formula	space group	case	expt.	functional	remark	result
LiAu5	F-43m, cubic	-	-	r²SCAN	-	N(E) within ~0.2 eV of E_F 0.189 states/eV per atom
GaBAs2	R-3m, rhombohedral	-	-	r²SCAN	-	N(E) within ~0.2 eV of E_F 0.370 states/eV per atom; mean magnitude of the group velocity on the Fermi surface 10.24 10⁵ m/s
ZnLa	Pm-3m, cubic	same cell size and shape as MgLa	-	GGA-PBEsol	-	N(E) within ~0.2 eV of E_F 1.198 states/eV per atom; mean magnitude of the group velocity on the Fermi surface 3.305 10⁵ m/s; VRH shear modulus G 19.88 GPa; E_VRH 46.92 GPa; elastic stiffness constant C11 45.15 GPa; elastic stiffness constant C12 14.10 GPa
MoPdSi2	P4/mmm, tetragonal	-	-	GGA-PBE	-	N(E) within ~0.2 eV of E_F 0.562 states/eV per atom; mean magnitude of the group velocity on the Fermi surface 3.877 10⁵ m/s
Zr2Ni	I4/mcm, tetragonal	-	-	GGA-PBEsol	-	N(E) within ~0.2 eV of E_F 1.018 states/eV per atom; ħω_p (directional average) 3.426 eV; Drude plasma frequency for light polarized in the basal plane 3.564 eV; c-axis Drude plasma frequency 3.131 eV; product of resistivity and electron mean free path, averaged over directions 11.84 10⁻¹⁶ Ω m²; bulk resistivity × MFP, basal plane 11.24 10⁻¹⁶ Ω m²
perovskite-type YRh3B	Pm-3m	-	-	MS2	-	N(E) within ~0.2 eV of E_F 0.667 states/eV per atom
Ge2SiC	P-4m2, tetragonal	uniaxial strain ∥ [001]: -2%	-	GGA-PBEsol	-	N(E) within ~0.2 eV of E_F 0.062 states/eV per atom; VRH shear modulus G 75.05 GPa; E_VRH 185.1 GPa; elastic stiffness constant C11 203.1 GPa; elastic stiffness constant C12 57.80 GPa; elastic stiffness constant C13 79.55 GPa
MnCu	R-3m, rhombohedral	(11-20)-oriented surface, 6.4 Å thin film	-	GGA-PBE	not the ground state	N(E) within ~0.2 eV of E_F 0.782 states/eV per atom; spin polarization around the Fermi energy -55.01 %; largest atomic spin magnetic moment 3.888 Bohr magnetons
LaNi2P2	I4/mmm, tetragonal	-	-	LAK	-	N(E) within ~0.2 eV of E_F 0.352 states/eV per atom
Ta3TiC4	I4/mmm, tetragonal	-	-	r²SCAN	-	N(E) within ~0.2 eV of E_F 0.293 states/eV per atom
D022 tantalum trialuminide	-	P = 6 GPa	-	r²SCAN	-	N(E) within ~0.2 eV of E_F 0.126 states/eV per atom
RuRhAgAl	F-43m	-	-	GGA-PBE	-	N(E) within ~0.2 eV of E_F 1.157 states/eV per atom; mean magnitude of the group velocity on the Fermi surface 2.912 10⁵ m/s
TiSb2 (titanium diantimonide)	I4/mcm, tetragonal	-	-	vdW-DF2	doubtful	N(E) within ~0.2 eV of E_F 0.355 states/eV per atom
rock salt tantalum(IV) carbide	-	P = 10 GPa	-	GGA-PBE	-	N(E) within ~0.2 eV of E_F 0.301 states/eV per atom; mean magnitude of the group velocity on the Fermi surface 9.956 10⁵ m/s
Ta2VC2Si	I4mm, tetragonal	-	-	GGA-PBEsol	-	N(E) within ~0.2 eV of E_F 0.412 states/eV per atom; ħω_p (directional average) 2.484 eV; Drude plasma frequency for light polarized in the basal plane 3.011 eV; product of resistivity and electron mean free path, averaged over directions 26.62 10⁻¹⁶ Ω m²; bulk resistivity × MFP, basal plane 18.35 10⁻¹⁶ Ω m²
MoFe2B4	Immm, orthorhombic	(001)-oriented surface, 18.8 Å thin film	-	GGA-PBEsol	-	N(E) within ~0.2 eV of E_F 0.511 states/eV per atom; spin polarization around the Fermi energy -54.31 %; largest atomic spin magnetic moment 1.649 Bohr magnetons
AuCuSn2	P-3m1	-	-	GGA-PBE	-	N(E) within ~0.2 eV of E_F 0.341 states/eV per atom; mean magnitude of the group velocity on the Fermi surface 11.06 10⁵ m/s
TiMoCo6	P-6m2	-	-	WC	-	N(E) within ~0.2 eV of E_F 0.914 states/eV per atom
TiMo2Pt	P42/mmc	-	-	r²SCAN	-	N(E) within ~0.2 eV of E_F 1.211 states/eV per atom
BaZn2Si2	I4/mmm, tetragonal	same cell size and shape as BaMg2Si2	-	DFT-LDA	-	N(E) within ~0.2 eV of E_F 0.229 states/eV per atom
PtRh	P-3m1, trigonal	-	-	WC+SOC	-	N(E) within ~0.2 eV of E_F 1.645 states/eV per atom; mean magnitude of the group velocity on the Fermi surface 3.136 10⁵ m/s
C54 niobium disilicide	-	-	NbSi2 (P6222): plasma energy = 2.3 eV (optical)	GGA-PBEsol	-	N(E) within ~0.2 eV of E_F 0.330 states/eV per atom; ħω_p (directional average) 3.875 eV; product of resistivity and electron mean free path, averaged over directions 17.44 10⁻¹⁶ Ω m²
TiHfCN	P4/mmm, tetragonal	-	-	GGA-PBEsol	-	N(E) within ~0.2 eV of E_F 0.283 states/eV per atom; mean magnitude of the group velocity on the Fermi surface 6.892 10⁵ m/s; VRH shear modulus G 199.7 GPa; E_VRH 481.3 GPa; elastic stiffness constant C11 549.2 GPa; elastic stiffness constant C12 186.9 GPa
TaVN2	P-6m2	-	-	r²SCAN	-	N(E) within ~0.2 eV of E_F 0.064 states/eV per atom
ReC2	P6_3/mmc, hexagonal	-	-	r2SCAN+SOC	-	N(E) within ~0.2 eV of E_F 0.376 states/eV per atom
SnSi3	P-4m2, tetragonal	same cell size and shape as GeSi3	-	GGA-PBEsol	doubtful	N(E) within ~0.2 eV of E_F 0.033 states/eV per atom
TiAgGa2	I-4m2, tetragonal	-	-	GGA-PBEsol	-	N(E) within ~0.2 eV of E_F 0.686 states/eV per atom; mean magnitude of the group velocity on the Fermi surface 4.237 10⁵ m/s; VRH shear modulus G 45.78 GPa; E_VRH 121.1 GPa; elastic stiffness constant C11 167.4 GPa; elastic stiffness constant C12 106.9 GPa
cubic titanium(IV) carbide	-	-	-	vdW-DF-C09	-	N(E) within ~0.2 eV of E_F 0.148 states/eV per atom
B2 RhAl	Pm-3m	at 4.5 GPa	-	AM05	-	N(E) within ~0.2 eV of E_F 0.250 states/eV per atom; mean magnitude of the group velocity on the Fermi surface 5.918 10⁵ m/s; ħω_p (directional average) 4.964 eV; product of resistivity and electron mean free path, averaged over directions 16.95 10⁻¹⁶ Ω m²
GaAlSb2	R-3m, rhombohedral	-	-	r²SCAN	-	N(E) within ~0.2 eV of E_F 0.528 states/eV per atom; mean magnitude of the group velocity on the Fermi surface 8.920 10⁵ m/s
NbNiSi4	R-3m, rhombohedral	-	-	r²SCAN	-	N(E) within ~0.2 eV of E_F 0.350 states/eV per atom
Nb3Ag	Pm-3m, cubic	same cell size and shape as W3Ag	-	r²SCAN	-	N(E) within ~0.2 eV of E_F 1.088 states/eV per atom; mean magnitude of the group velocity on the Fermi surface 4.479 10⁵ m/s; ħω_p (directional average) 7.101 eV; product of resistivity and electron mean free path, averaged over directions 5.473 10⁻¹⁶ Ω m²